Simulation summary

Formula  Theory  Remark  Valence offset (film less substrate) [eV]  Conduction offset (film less substrate) [eV]
Ho₂O₂Se (0001)/MnPS₃ (001)  r2SCAN+rVV10 with HSE06 band edges  4f levels left out  2.07  2.04
SiSe₂ (010)/GaAs (110)  r2SCAN+rVV10 with HSE06 band edges  -  -1.08  0.27
ZnTe (110)/As₂Te₃ (201)  r2SCAN+rVV10 with HSE06 band edges  -  -0.0430  1.33
PbTe (110)/RbAgO (101)  r2SCAN+rVV10 with HSE06 band edges  -  0.774  -1.72
Li₂O (111)/BaCO₃ (001)  r2SCAN+rVV10 with HSE06 band edges  -  1.82  2.22
MgGeAs₂ (100)/Sr₃Sn₂O₇ (100)  r2SCAN+rVV10 with HSE06 band edges  -  3.02  0.398
ZnTe (111)B/Li₂Se (111), lattice match 3  r2SCAN+rVV10 with HSE06 band edges  -  0.688  -0.954
NaTmS₂ (0001)/In₆S₇ (101)  r2SCAN+rVV10 with HSE06 band edges  4f levels left out  -0.61  1.85
BeO (101̄0)/PdSe (100)  r2SCAN+rVV10 with HSE06 band edges  -  -3.13  5.56
SrHCl (001)/BaS (100)  r2SCAN+rVV10 with HSE06 band edges  -  -1.69  0.290
Pnma Sr2Si(001) on P3121 GeO2(10-10)  r2SCAN+rVV10 with HSE06 band edges  -  3.99  -0.65
GaAs (111)B/rhombohedral InSe (0001)  r2SCAN+rVV10 with HSE06 band edges  -  1.35  1.54
BaTiF₆ (011̄2)/cubic CdSe (110)  r2SCAN+rVV10 with HSE06 band edges  -  -4.42  0.83
trigonal Si₃N₄ (101̄0)/ScAuSn (110)  r2SCAN+rVV10 with HSE06 band edges  -  -2.58  3.41
BaH₂ (001)/Pd₃P₂S₈ (0001)  r2SCAN+rVV10 with HSE06 band edges  -  1.77  3.13
Fm-3m CaF2(110) on Pcca BiGaO3(001)  r2SCAN+rVV10 with HSE06 band edges  -  -2.81  3.74